Computed values

Q: What does DFT-r2SCAN give for Ir3 La1 Si2 (P6/mmm, no. 191)?
A: The volumetric mass density is 12.72 g/cm^3, the decomposition energy ΔE_d (compound minus competing phases) is 25 meV/atom, the crystal binding energy relative to isolated atoms is 6.78 eV per atom and the total DOS at the Fermi energy is 0.31 per eV per atom.

Task: estimate the DFT-r2SCAN result for Pa1 Sb2 (P4/nmm, no. 129).
Answer: volumetric mass density 9.51 g/cm^3, decomposition energy ΔE_d (compound minus competing phases) -119 meV/atom, crystal binding energy relative to isolated atoms 4.45 eV per atom and total DOS at the Fermi energy 0.86 per eV per atom

Task: estimate the DFT-r2SCAN result for Bi1 Cu1 Mo2 O8 (I-4, no. 82).
Answer: volumetric mass density 6.54 g/cm^3, decomposition energy ΔE_d (compound minus competing phases) 39 meV/atom and crystal binding energy relative to isolated atoms 5.07 eV per atom

Q: What does r2SCAN+rVV10 give for O2 Sb1 Tl1 (C2/c, no. 15)?
A: The volumetric mass density is 7.47 g/cm^3 and the crystal binding energy relative to isolated atoms is 3.93 eV per atom.

Task: estimate the r2SCAN+rVV10 result for As1 In1 Te1 Zn1 (Pmn2₁, no. 31).
Answer: volumetric mass density 5.65 g/cm^3, decomposition energy ΔE_d (compound minus competing phases) 8 meV/atom and crystal binding energy relative to isolated atoms 2.91 eV per atom

Task: estimate the DFT-r2SCAN result for Ag1 Ca1 S3 Y1 (P-3m1, no. 164).
Answer: volumetric mass density 3.90 g/cm^3, decomposition energy ΔE_d (compound minus competing phases) 97 meV/atom, crystal binding energy relative to isolated atoms 4.76 eV per atom and total DOS at the Fermi energy 0.14 per eV per atom

Q: What does DFT-r2SCAN give for Cd4 Ni1 (Im-3m, no. 229)?
A: The volumetric mass density is 7.73 g/cm^3, the decomposition energy ΔE_d (compound minus competing phases) is 17 meV/atom, the crystal binding energy relative to isolated atoms is 1.80 eV per atom and the total DOS at the Fermi energy is 0.31 per eV per atom.

Q: What does DFT-r2SCAN give for C2 Nb1 Sc1 (P6₃/mmc, no. 194)?
A: The volumetric mass density is 5.71 g/cm^3, the crystal binding energy relative to isolated atoms is 7.05 eV per atom and the total DOS at the Fermi energy is 0.16 per eV per atom.

Q: What does DFT-r2SCAN give for La2 O2 Se1 (P-3m1, no. 164)?
A: The volumetric mass density is 6.20 g/cm^3, the decomposition energy ΔE_d (compound minus competing phases) is -116 meV/atom and the crystal binding energy relative to isolated atoms is 6.61 eV per atom.

Q: What does r2SCAN+rVV10 give for BaSrNbMoO6 (I-4)?
A: The volumetric mass density is 6.37 g/cm^3, the crystal binding energy relative to isolated atoms is 6.38 eV per atom and the total DOS at the Fermi energy is 0.077 per eV per atom.

Q: What does DFT-r2SCAN give for orthorhombic SnS (Pnma, no. 62)?
A: The volumetric mass density is 4.90 g/cm^3, the decomposition energy ΔE_d (compound minus competing phases) is -79 meV/atom and the crystal binding energy relative to isolated atoms is 3.60 eV per atom.
Experimentally, it has a density of 5.22 g/cm³ (herzenbergite) and a cohesive energy of 682 kJ/mol (heats of formation).

Q: What does rev-vdW-DF2 give for Ta3I7 (Pa-3) (no spin)?
A: The volumetric mass density is 6.86 g/cm^3.
When Ta3I7 (Cmce) is measured, the density is 6.85 g/cm³.

Q: What does DFT-r2SCAN give for Ca1 Li1 N1 (P-62m, no. 189)?
A: The volumetric mass density is 2.77 g/cm^3, the decomposition energy ΔE_d (compound minus competing phases) is 73 meV/atom and the crystal binding energy relative to isolated atoms is 3.52 eV per atom.

Task: estimate the r2SCAN+rVV10 result for Cd1 F4 Sn1 (Aem2, no. 39).
Answer: volumetric mass density 5.91 g/cm^3, decomposition energy ΔE_d (compound minus competing phases) 71 meV/atom and crystal binding energy relative to isolated atoms 3.81 eV per atom

Q: What does DFT-r2SCAN give for ThGeO4 (I41/amd)?
A: The volumetric mass density is 7.07 g/cm^3, the decomposition energy ΔE_d (compound minus competing phases) is -4 meV/atom and the crystal binding energy relative to isolated atoms is 6.51 eV per atom.
In the lab, it shows a density of 7.16 g/cm³ (zircon (β), X-ray density).

Task: estimate the DFT-PBEsol result for Ag1 Cl2 Na1 (P4/mmm, no. 123).
Answer: volumetric mass density 4.032 g/cm^3, mean nearest-neighbour (NN) spacing 2.744 angstrom, average distance from Ag to its 6 nearest neighbors 2.749 angstrom and average distance from Na to its 6 nearest neighbors 2.749 angstrom

Q: What does r2SCAN+rVV10 give for Bi2 O2 Se3 Sr2 (C2/m, no. 12)?
A: The volumetric mass density is 6.56 g/cm^3, the decomposition energy ΔE_d (compound minus competing phases) is -42 meV/atom and the crystal binding energy relative to isolated atoms is 4.25 eV per atom.

Q: What does DFT-r2SCAN give for Li2 O5 Si1 Ti1 (P-1, no. 2)?
A: The volumetric mass density is 3.15 g/cm^3 and the crystal binding energy relative to isolated atoms is 5.86 eV per atom.

Q: What does DFT-r2SCAN give for In2 Rh1 Yb1 (Cmcm, no. 63)?
A: The volumetric mass density is 9.67 g/cm^3, the decomposition energy ΔE_d (compound minus competing phases) is -31 meV/atom, the crystal binding energy relative to isolated atoms is 3.74 eV per atom and the total DOS at the Fermi energy is 0.74 per eV per atom.

Q: What does r2SCAN+rVV10 give for spinel ZnRh₂O₄?
A: The volumetric mass density is 7.26 g/cm^3, the decomposition energy ΔE_d (compound minus competing phases) is -29 meV/atom and the crystal binding energy relative to isolated atoms is 4.71 eV per atom.

Q: What does DFT-r2SCAN give for Ag2 La2 Mg1 (P4/mbm, no. 127)?
A: The volumetric mass density is 6.18 g/cm^3, the decomposition energy ΔE_d (compound minus competing phases) is 1 meV/atom, the crystal binding energy relative to isolated atoms is 3.33 eV per atom and the total DOS at the Fermi energy is 1.01 per eV per atom.

Task: estimate the DFT-r2SCAN result for B1 Mn2 (P6₂22, no. 180).
Answer: volumetric mass density 7.29 g/cm^3, decomposition energy ΔE_d (compound minus competing phases) 37 meV/atom, crystal binding energy relative to isolated atoms 4.49 eV per atom and total DOS at the Fermi energy 0.23 per eV per atom
In experiments on B1 Mn2 (CuAl2 type, I4/mcm), the density is 7.2 g/cm³ (directly measured, not X-ray, direct density measurement).

Task: estimate the r2SCAN+rVV10 result for PrMgPb6 (Fm-3m).
Answer: volumetric mass density 10.11 g/cm^3 and total DOS at the Fermi energy 0.75 per eV per atom

Task: estimate the r2SCAN+rVV10 result for GeS₂-II.
Answer: volumetric mass density 3.25 g/cm^3, decomposition energy ΔE_d (compound minus competing phases) -118 meV/atom and crystal binding energy relative to isolated atoms 3.80 eV per atom
Experiment gives GeS2 (phase not stated) a cohesive energy of 3.63 eV per atom (heats of formation). Experiment gives GeS2 (β (low-temperature form)) a density of 2.99 g/cm³.

Q: What does DFT-r2SCAN give for B2 S4 Zn1 (I-4, no. 82)?
A: The volumetric mass density is 3.25 g/cm^3, the decomposition energy ΔE_d (compound minus competing phases) is 34 meV/atom and the crystal binding energy relative to isolated atoms is 4.27 eV per atom.

Q: What does DFT-r2SCAN give for Li1 Mg1 Ni1 Sn1 (F-43m, no. 216)?
A: The volumetric mass density is 5.65 g/cm^3, the crystal binding energy relative to isolated atoms is 3.14 eV per atom and the total DOS at the Fermi energy is 0.315 per eV per atom.

Task: estimate the r2SCAN+U result for Fe1 O6 Sb1 Sr2 (Cmmm, no. 65).
Answer: volumetric mass density 5.93 g/cm^3 and decomposition energy ΔE_d (compound minus competing phases) 36 meV/atom

Q: What does DFT-r2SCAN give for F2 Mo1 Na1 O1 (Imma, no. 74)?
A: The volumetric mass density is 4.48 g/cm^3, the decomposition energy ΔE_d (compound minus competing phases) is 321 meV/atom and the crystal binding energy relative to isolated atoms is 4.49 eV per atom.

Q: What does DFT-PBE give for CsRbTeO3 (P63)?
A: The volumetric mass density is 4.20 g/cm^3, the decomposition energy ΔE_d (compound minus competing phases) is 19 meV/atom and the crystal binding energy relative to isolated atoms is 3.67 eV per atom.

Q: What does DFT-r2SCAN give for B1 H1 Li4 N2 (Immm, no. 71) (treated as non-magnetic)?
A: The volumetric mass density is 1.51 g/cm^3 and the crystal binding energy relative to isolated atoms is 3.88 eV per atom.

Q: What does DFT-PBE give for Os1 P1 S1 (P2₁/c, no. 14)?
A: The volumetric mass density is 9.11 g/cm^3, the decomposition energy ΔE_d (compound minus competing phases) is -22 meV/atom and the crystal binding energy relative to isolated atoms is 5.46 eV per atom.
Experiment gives it a density of 9.24 g/cm³ (arsenopyrite type, 298 K, X-ray density).

Task: estimate the DFT-PBEsol result for B1 Mg1 Ni1 (Pnma, no. 62).
Answer: volumetric mass density 4.53 g/cm^3 and total DOS at the Fermi energy 0.34 per eV per atom